With r2SCAN meta-GGA, we obtain for FrTl2NbS4 in I-42m a cell volume V of 522.1 Å³ and a number of atoms in the cell of 16.